formula & space group & functional & localised surface plasmon Q factor (−ε$_1$/ε$_2$) for 633 nm light & total solar absorptance of an opaque surface [%] & light transmittance τ$_v$ of a 10 nm layer [%] & energy width ΔE of the hyperbolic window [eV] & mean imaginary part of the interband dielectric function from 800 to 2500 nm \\
\hline
GaSbTe$_2$ & R$\bar{3}$m & r²SCAN+rVV10 & 1.1 & 23 & 13 & 0.00 & 102 \\